First-principles data

According to PBEsol, MgTi2CdC in P3m1, trigonal has a unit cell volume of 79.60 Å³ and a number of atoms in the cell of 5. At the r2SCAN level, Na2CuAlAs2 in P-4m2 shows a unit cell volume (6 atoms) of 115.4 Å³ and a volume per atom of 19.23 Å³. According to r2SCAN, TiAs in P6_3/mmc, hexagonal has a unit cell volume of 138.2 Å³, a number of atoms in the cell of 8 and a volume per atom of 17.27 Å³. According to r2SCAN+rVV10, Cu2TiO3(SeO3) in P-1, triclinic has a unit cell volume of 242.8 Å³, a number of atoms in the cell of 20 and a volume per atom of 12.14 Å³. According to PET-OMAD-S (machine-learned potential), Au2SnSb2 in C2/m, monoclinic has a unit cell volume (Z = 2) of 235.1 Å³ and a volume per atom of 23.51 Å³. At the PBEsol level, chalcopyrite AgInTe2 shows a cell volume V of 528.2 Å³ and a number of formula units Z of 4. According to BLYP, NiAl3 in Cmcm, orthorhombic has a volume of the unit cell of 246.4 Å³ and a number of atoms in the cell of 16. At the PET-OMAD-S (machine-learned potential) level, AlIn3N2As2 in Pm, monoclinic shows a unit cell volume of 150.9 Å³ and a number of formula units Z of 1. At the r2SCAN+rVV10 level, Sc5SiTe4 in I4/m, tetragonal shows a unit cell volume (20 atoms) of 488.0 Å³ and a volume per atom of 24.40 Å³. According to r2SCAN+rVV10, MgMoF8 in P-1, triclinic has a cell volume V (Z = 7) of 903.7 Å³. According to HSE06, MnGa2Sn6 in P-62m (remark: not the ground state) has a unit-cell volume (9 atoms) of 217.5 Å³. At the PET-MAD-S 1.6 (machine-learned potential) level, Fr2KScCl6 in Fm-3m shows a conventional cell volume of 1312 Å³ and a number of formula units Z of 4. According to vdW-DF2, WOCl4 in I4 has a cell volume V (12 atoms) of 297.8 Å³. According to r2SCAN, Cu3AgBe2 in Imm2, orthorhombic has a cell volume V (Z = 2) of 135.7 Å³ and a volume per atom of 11.31 Å³. At the LDA level, PbMg4Se5 in Imm2, orthorhombic shows a unit cell volume of 555.6 Å³ and a number of atoms in the cell of 20. According to r2SCAN+SOC, BaScPt2Zn in I-4m2 has a volume of the unit cell (10 atoms) of 221.7 Å³.